Simulation summary

[r2SCAN+U] Ba2 Fe1 Nd1 O5 [Ima2, no. 46] (remark: 4f moments left out): magnetic moment = 0.00 μB/formula unit